PBEsol predicts that Fe4ScAs2 (#136) has a volume of the unit cell of 179.1 Å³ and a number of atoms in the cell of 14. r²SCAN+SOC predicts that Nb4CN3 (#6) has a volume of the unit cell of 95.62 Å³, a number of atoms in the cell of 8 and a volume per atom of 11.95 Å³. r2SCAN predicts that In3Al2Sb4As (Imm2) has a volume of the unit cell (20 atoms) of 627.0 Å³. HSEsol gives Cu2LiSbS4 (#121) a volume of the unit cell of 314.8 Å³ and a number of atoms in the cell of 16.